DFT results

Within r2SCAN+rVV10, FeTiTe3 (space group P21/m) is found to have a bulk modulus divided by modulus of rigidity of 1.66, a longitudinal speed of sound of 2.74 km s⁻¹, a shear-wave speed cs of 1.58 km s⁻¹, a mean sound speed of 1.76 km s⁻¹, a ΘD of 174 K and a minimal lattice thermal conductivity (k_min) of 0.36 W/(m·K).

Ti6WIr5 (space group Cmmm) was studied in r2SCAN meta-GGA (remark: metallic, and in good metals electrons carry most of the heat), where its bulk modulus divided by modulus of rigidity equals 2.71, its longitudinal speed of sound equals 5.18 km s⁻¹, its shear-wave speed cs equals 2.58 km s⁻¹, its mean sound speed equals 2.89 km s⁻¹, its ΘD equals 349 K and its minimal lattice thermal conductivity (k_min) equals 0.95 W/(m·K).

Within r2SCAN+rVV10, tetragonal SrSiAs2 (space group I-42d, No. 122) is found to have a bulk modulus divided by modulus of rigidity of 2.27, a longitudinal speed of sound of 4.35 km s⁻¹, a shear-wave speed cs of 2.29 km s⁻¹, a mean sound speed of 2.56 km s⁻¹, a ΘD of 261 K and a minimal lattice thermal conductivity (k_min) of 0.58 W/(m·K).

Within r2SCAN+rVV10, Ag2MgP2S6 (space group C2/c) is found to have a bulk modulus divided by modulus of rigidity of 2.24, a longitudinal speed of sound of 4.26 km s⁻¹, a shear-wave speed cs of 2.25 km s⁻¹, a mean sound speed of 2.52 km s⁻¹, a ΘD of 273 K and a minimal lattice thermal conductivity (k_min) of 0.65 W/(m·K).

tetragonal cobalt silicide Co4Si (space group I4/m, No. 87) was studied in r2SCAN meta-GGA (remark: metallic, and in good metals electrons carry most of the heat), where its bulk modulus divided by modulus of rigidity equals 3.09, its longitudinal speed of sound equals 5.64 km s⁻¹, its shear-wave speed cs equals 2.68 km s⁻¹, its mean sound speed equals 3.01 km s⁻¹, its ΘD equals 406 K and its minimal lattice thermal conductivity (k_min) equals 1.3 W/(m·K).

CaCu2O3 (space group Cmmm) was studied in r2SCAN meta-GGA, where its bulk modulus divided by modulus of rigidity equals 2.28, its longitudinal speed of sound equals 6.17 km s⁻¹, its shear-wave speed cs equals 3.25 km s⁻¹, its mean sound speed equals 3.63 km s⁻¹, its ΘD equals 474 K and its minimal lattice thermal conductivity (k_min) equals 1.4 W/(m·K).

Within r2SCAN meta-GGA, cubic MnIrPd6 intermetallic (space group Fm-3m, No. 225) (remark: metallic, and in good metals electrons carry most of the heat) is found to have a bulk modulus divided by modulus of rigidity of 2.78, a longitudinal speed of sound of 4.82 km s⁻¹, a shear-wave speed cs of 2.38 km s⁻¹, a mean sound speed of 2.67 km s⁻¹, a ΘD of 324 K and a minimal lattice thermal conductivity (k_min) of 0.89 W/(m·K).

Within r2SCAN meta-GGA, ScTiN2 (space group P4/mmm) (remark: metallic, and in good metals electrons carry most of the heat) is found to have a bulk modulus divided by modulus of rigidity of 1.30, a longitudinal speed of sound of 10.2 km s⁻¹, a shear-wave speed cs of 6.30 km s⁻¹, a mean sound speed of 6.96 km s⁻¹, a ΘD of 951 K and a minimal lattice thermal conductivity (k_min) of 2.7 W/(m·K).

Ca2Mn2C3 (space group C2/m) was studied in r2SCAN meta-GGA (remark: metallic, and in good metals electrons carry most of the heat), where its bulk modulus divided by modulus of rigidity equals 2.00, its longitudinal speed of sound equals 6.44 km s⁻¹, its shear-wave speed cs equals 3.53 km s⁻¹, its mean sound speed equals 3.93 km s⁻¹, its ΘD equals 495 K and its minimal lattice thermal conductivity (k_min) equals 1.3 W/(m·K).

monoclinic Sr2LaSbO6 (space group P21/c, No. 14) was studied in r2SCAN meta-GGA, where its bulk modulus divided by modulus of rigidity equals 2.22, its longitudinal speed of sound equals 5.96 km s⁻¹, its shear-wave speed cs equals 3.16 km s⁻¹, its mean sound speed equals 3.53 km s⁻¹, its ΘD equals 426 K and its minimal lattice thermal conductivity (k_min) equals 1.1 W/(m·K).

Within r2SCAN meta-GGA, ThCr2Si2-type CeIr2Si2 (remark: metallic, and in good metals electrons carry most of the heat) is found to have a bulk modulus divided by modulus of rigidity of 1.36, a longitudinal speed of sound of 5.25 km s⁻¹, a shear-wave speed cs of 3.20 km s⁻¹, a mean sound speed of 3.53 km s⁻¹, a ΘD of 409 K and a minimal lattice thermal conductivity (k_min) of 0.98 W/(m·K).

triclinic Co3Cr4(PO4)6 (space group P-1, No. 2) was studied in r2SCAN+U, where its bulk modulus divided by modulus of rigidity equals 1.99, its longitudinal speed of sound equals 7.82 km s⁻¹, its shear-wave speed cs equals 4.29 km s⁻¹, its mean sound speed equals 4.78 km s⁻¹, its ΘD equals 644 K and its minimal lattice thermal conductivity (k_min) equals 1.9 W/(m·K).

ScMgPd2Ga2 (space group P-3m1) was studied in r2SCAN meta-GGA (remark: metallic, and in good metals electrons carry most of the heat), where its bulk modulus divided by modulus of rigidity equals 2.63, its longitudinal speed of sound equals 4.77 km s⁻¹, its shear-wave speed cs equals 2.40 km s⁻¹, its mean sound speed equals 2.69 km s⁻¹, its ΘD equals 313 K and its minimal lattice thermal conductivity (k_min) equals 0.81 W/(m·K).

Within r2SCAN meta-GGA, ScRhZnGa (space group F-43m) (remark: metallic, and in good metals electrons carry most of the heat) is found to have a bulk modulus divided by modulus of rigidity of 3.72, a longitudinal speed of sound of 4.93 km s⁻¹, a shear-wave speed cs of 2.19 km s⁻¹, a mean sound speed of 2.47 km s⁻¹, a ΘD of 298 K and a minimal lattice thermal conductivity (k_min) of 0.85 W/(m·K).

monoclinic BaGe3Se4 (space group Pm, No. 6) was studied in r2SCAN+rVV10, where its bulk modulus divided by modulus of rigidity equals 1.62, its longitudinal speed of sound equals 3.39 km s⁻¹, its shear-wave speed cs equals 1.97 km s⁻¹, its mean sound speed equals 2.19 km s⁻¹, its ΘD equals 219 K and its minimal lattice thermal conductivity (k_min) equals 0.46 W/(m·K).

monoclinic La3Ag4Au2 intermetallic (space group C2/m, No. 12) was studied in r2SCAN meta-GGA (remark: metallic, and in good metals electrons carry most of the heat), where its bulk modulus divided by modulus of rigidity equals 4.16, its longitudinal speed of sound equals 3.05 km s⁻¹, its shear-wave speed cs equals 1.30 km s⁻¹, its mean sound speed equals 1.47 km s⁻¹, its ΘD equals 151 K and its minimal lattice thermal conductivity (k_min) equals 0.37 W/(m·K).